Within r2SCAN+rVV10, Np2AcNa3Te6 (C2/m) is found to have an electron DOS effective mass of 0.66 m_0, a 300 K effective density of conduction-band states NC of 1.3e+19 per cm³, a spacing of the two lowest conduction bands in the spin channel of the CBM of 0.21 eV, an exchange splitting between the conduction band minima of the two spin channels of 0.35 eV, a mh of 0.83 m_0 and a DOS effective mass m*_DOS (holes) of 0.54 m_0. Within r2SCAN meta-GGA, Au6Sr2Ba (P6/mmm) is found to have an average Bader charge of Ba of 1.36 e, an average Bader charge of Sr of 1.48 e and an average Bader charge of Au of -0.72 e. Within HSE06+SOC, hole carriers in Rb2PbSe2O8 (R-3m) is found to have a (S²σ/τ)_max at T = 300 K of 17 ×10¹⁰ W/(m K² s), a (S²σ/τ)_max at T = 600 K of 26 ×10¹⁰ W/(m K² s) and a (S²σ/τ)_max at T = 900 K of 29 ×10¹⁰ W/(m K² s). Within r2SCAN meta-GGA, RuBi2AgO8 (Cmmm) (remark: without LO-TO splitting) is found to have an ω_max(Γ) of 647 cm⁻¹. CaLaFeTiO6 (Pc) was studied in r2SCAN+U shifted to the HSE06 gap, where its long-wavelength refractive index equals 2.21, its clamped-ion dielectric permittivity ε(∞) equals 4.90, its real part of the complex refractive index at 589 nm equals 2.30, its Δn(λ → ∞) equals 0.012, its birefringence value (Δn) at λ = 589 nm equals 0.012 and its Vd equals 19. Within r2SCAN+rVV10, AlCu2TlTe4 (I-42m) is found to have a bandgap calculated with spin–orbit coupling (SOC) of 0.00 eV. In8Ni2BaO15 (Cmc21) was studied in r2SCAN+U, where its E above hull equals 21 meV atom⁻¹ and its crystallographic density Dx equals 6.93 g/cm^3. Within r2SCAN meta-GGA, Na2PtH4 (I4/mmm) is found to have a band center of the strongest IR absorption of 1747 cm⁻¹, an integrated intensity of the strongest infrared absorption band of 3009 km/mol, a total integrated IR intensity of 3406 km/mol and a largest ωLO among the polar modes of 1818 cm⁻¹. Within r2SCAN meta-GGA, AgMnLa2C (P4/mmm) is found to have an imaginary part of the interband dielectric function at 0.5 eV of 47, an imaginary part of the interband dielectric function at 0.75 eV of 34, an imaginary part of the interband dielectric function at 1 eV of 24, an imaginary part of the interband dielectric function at 1.25 eV of 20, an imaginary part of the interband dielectric function at 1.5 eV of 15 and an imaginary part of the interband dielectric function at 2 eV of 14. Within anisotropic Eliashberg theory in r2SCAN, Pd3BaAs (Imma) is found to have an anisotropic Migdal–Eliashberg critical temperature Tc (r²SCAN, SOC-corrected where applicable) of 0.0 K. Sn3GaIn4Ba2 (P-4m2) was studied in r2SCAN meta-GGA, where its g(EF) equals 0.27 per eV per atom. melt-quenched amorphous As22Te78 was studied in r2SCAN+rVV10 (remark: a learned potential made the glass), where its mass density ρm equals 5.54 g/cm^3.